Simulation summary

We ran DFT (PBEsol) on Fe$_{4}$Co$_{2}$PtNi in Amm2, No. 38 and found that its volume of the conventional unit cell (16 atoms) is 184.9 Å³.
When Hg$_{3}$AsS$_{4}$Cl in P6$_{3}$mc, No. 186 is calculated with r2SCANh, the unit-cell volume is 451.3 Å³, the number of atoms in the cell is 18 and the volume per atom is 25.07 Å³.
When BaLi$_{2}$Si in P6$_{3}$/mmc, No. 194 is calculated with DFT (PBEsol), the unit cell volume is 191.3 Å³ and the number of atoms in the cell is 8.
We ran DFT (r2SCAN) on rutile-type tungsten dioxide and found that its volume of the unit cell (Z = 2) is 66.56 Å³ and its volume per atom is 11.09 Å³.
We ran PET-OMat-S (machine-learned potential) on TiTaMoAl in F$\bar{4}$3m, No. 216 and found that its cell volume (Z = 4) is 264.0 Å³ and its volume per atom is 16.50 Å³.
We ran DFT (r2SCAN) on Y$_{2}$BiN in P4/nmm, No. 129 and found that its volume of the unit cell (Z = 2) is 187.4 Å³.
When A15 Nb$_{3}$Rh is calculated with DFT (r2SCAN), the conventional cell volume is 136.5 Å³, the number of atoms in the cell is 8 and the volume per atom is 17.06 Å³.
When Cs$_{2}$SCl$_{4}$Br$_{2}$ in I4/mmm, No. 139 is calculated with DFT (PBEsol), the cell volume (18 atoms) is 547.0 Å³ and the volume per atom is 30.39 Å³.
We ran SCAN on InBN$_{2}$ in P$\bar{4}$m2, No. 115 and found that its unit-cell volume is 39.89 Å³ and its number of formula units Z is 1.
When Sc$_{2}$ZrZn in P4/mmm, No. 123 is calculated with DFT (PBEsol), the unit cell volume (Z = 1) is 81.34 Å³.
We ran DFT (r2SCAN) on FeRuSi$_{2}$ in P2$_{1}$, No. 4 and found that its unit cell volume is 98.16 Å³, its number of atoms in the cell is 8 and its volume per atom is 12.27 Å³.
We ran MS0 on AlPTe$_{3}$Se in P1, No. 1 and found that its unit-cell volume is 196.7 Å³ and its number of formula units Z is 1.
When InGa$_{2}$AlAs$_{4}$ in C2, No. 5 is calculated with PET-OMat-S (machine-learned potential), the volume of the conventional unit cell is 401.4 Å³ and the number of formula units Z is 2.
We ran r2SCAN+rVV10 on Sb(SH)S in Pnma, No. 62 and found that its volume of the conventional unit cell is 323.4 Å³ and its number of atoms in the cell is 16.
We ran DFT (r2SCAN) on CdZn2In2O6 in R3m and found that its unit cell volume (hexagonal axes) is 443.6 Å³ and its number of atoms in the cell is 33.
When BiCd$_{2}$VO$_{6}$ in Cmc2$_{1}$, No. 36 is calculated with DFT (r2SCAN), the unit cell volume (Z = 4) is 561.2 Å³ and the volume per atom is 14.03 Å³.
We ran DFT (r2SCAN) on TaNb$_{12}$Bi$_{3}$ in Pmmm, No. 47 and found that its unit cell volume (16 atoms) is 304.5 Å³.
When Sc$_{2}$Nb$_{2}$AlC$_{2}$Cl in P6$_{3}$/mmc, No. 194 is calculated with DFT (PBEsol), the unit cell volume (Z = 2) is 232.3 Å³.
We ran DFT (PBEsol) on Be$_{2}$Zn$_{3}$CdSe$_{4}$Te$_{2}$ in P1, No. 1 and found that its unit cell volume is 275.3 Å³ and its number of formula units Z is 1.
When NbMoSSe$_{3}$ in P3m1, No. 156 is calculated with GFN1-xTB (tight binding) (remark: doubtful: it relaxed to a cell whose proportions differ from the given one's by over 8%), the unit cell volume is 109.4 Å³, the number of formula units Z is 1 and the volume per atom is 18.23 Å³.
When NaZnWN3 in Cmme is calculated with DFT (r2SCAN), the cell volume is 380.9 Å³, the number of formula units Z is 4 and the volume per atom is 15.87 Å³.
We ran r2SCAN+rVV10 on KHg2 in P6/mmm and found that its cell volume V is 86.19 Å³ and its number of atoms in the cell is 3.
We ran DFT (r2SCAN) on AgHg$_{2}$Te$_{2}$I in Cm, No. 8 and found that its unit cell volume is 859.9 Å³ and its number of atoms in the cell is 24.
We ran DFT (r2SCAN) on SrIrSi$_{2}$ in Cmcm, No. 63 and found that its cell volume V is 314.2 Å³ and its number of formula units Z is 4.